Computed values

When BaVO<sub>3</sub> (No. 20) is calculated with r²SCAN+U, the total magnetic moment per formula unit is 1.0 μB. When ScAlP<sub>2</sub> (No. 141) is calculated with r²SCAN+rVV10, the total magnetic moment is 0.00 μB/formula unit. We ran r²SCAN+U on Mg<sub>2</sub>CoV<sub>2</sub>O<sub>8</sub> (No. 64) (remark: the magnetic order is undecided) and found that its net magnetisation is 3.00 μB per formula unit. We ran DFT (LDA) on L10 NiPt and found that its magnetic moment is 1.06 μB/formula unit. We ran r²SCAN+U on Ca<sub>2</sub>Ni<sub>3</sub>O<sub>8</sub> (No. 12) and found that its net magnetic moment is 0.00 μB per formula unit. When Sr2Mn2O5 (Pbam) is calculated with r²SCAN+U, the net magnetic moment is 0.00 μB per formula unit. When LiSrGa<sub>3</sub> (No. 166) is calculated with DFT (r2SCAN), the total spin moment is 0.00 μB/formula unit. When Lu2ZrRh3 (P-3m1) is calculated with DFT-PBE, the net magnetic moment is 0.00 μB/formula unit. We ran DFT-PBE on alpha-GeSe (Pnma) and found that its net moment per formula unit is 0.00 μB. When MnVO<sub>4</sub> (No. 14) is calculated with DFT (r2SCAN), the magnetic moment is 4.00 μB/formula unit. We ran DFT (r2SCAN) on Ag<sub>5</sub>Al<sub>6</sub>O<sub>12</sub> (No. 189) (remark: the magnetic order is undecided) and found that its M<sub>tot</sub> per f.u. is 0.37 Bohr magnetons. When Ti<sub>4</sub>CrC<sub>5</sub> (No. 12) is calculated with DFT-PBE, the total magnetic moment is 0.00 μB per formula unit.